crystal, symmetry, theory, remark, total energy with respect to the Cmmm structure [meV/atom]
Sr2Au2Bi, Immm, GGA-PBEsol, doubtful, 49.08